When AlCu₂Pd₃ (Cmmm, No. 65) is calculated with r²SCAN, the electronic density of states at the Fermi level N(E_F) is 0.28 per eV per atom.
When ZnPtTeO6 (P42nm) (at 300 K) is calculated with r²SCAN, the κ_L is 17 W m-1 K-1, the monoisotopic lattice thermal conductivity is 18 W m-1 K-1, the lattice thermal conductivity at a crystallite size of 100 nm is 10 W m-1 K-1, the lattice thermal diffusivity (D_lat) is 6.2 mm²/s, the volumetric specific heat at constant volume is 2.78 MJ/(m³ K) and the anharmonic phonon line width in % of frequency (heat-capacity-weighted average) is 0.86.
We ran B3LYP on TaLaCa₂O₆ (R3̄, No. 148) and found that its minimum optical phonon frequency ω_min at the Γ point (imaginary modes negative) is 124.0 cm⁻¹.
We ran HSE06 + spin-orbit coupling on holes in Ca4Ni3C5 (C2/m) and found that its thermoelectric power at 600 K and a carrier density of 1e+18 cm⁻³ is -7 μV/K, its thermoelectric power at 600 K and a carrier density of 1e+19 cm⁻³ is -7 μV/K, its thermoelectric power at 600 K and a carrier density of 1e+20 cm⁻³ is -6 μV/K and its thermoelectric power at 600 K and a carrier density of 1e+21 cm⁻³ is -5 μV/K.
We ran r²SCAN on bismuth scandate (Pcca, No. 54) and found that its first-order pressure coefficient of the electronic gap is -13.0 meV/GPa, its calculated band gap volume deformation potential is 0.68 eV, its calculated direct band gap deformation potential ∂E_g,dir/∂ln V is 0.68 eV and its bulk modulus under hydrostatic loading is 52.7 GPa.
We ran r²SCAN+rVV10 and r²SCAN on CdBeTe2 (Cm) and found that its second-order elastic constant C11 is 90.8 GPa, its second-order elastic constant C12 is 24.9 GPa, its second-order elastic constant C13 is 35.2 GPa, its second-order elastic constant C22 is 81.7 GPa, its second-order elastic constant C23 is 37.4 GPa and its second-order elastic constant C33 is 87.8 GPa.
We ran r²SCAN on Ir₁₂La₂P₇ (P6̄, No. 174) and found that its mean Bader basin volume V_Bader of La is 17.6 Å³, its mean Bader basin volume V_Bader of Ir is 16.7 Å³ and its mean Bader basin volume V_Bader of P is 12.2 Å³.
We ran PBEsol on ZrNbMn4 (F-43m) (spins tetrahedral) and found that its DOS near E_F (about ±0.2 eV) is 1.823 states/eV per atom, its max. atomic spin moment m_s is 0.015 μB and its ΔE vs. the calculation with initially parallel spins is 18.49 meV per Mn atom.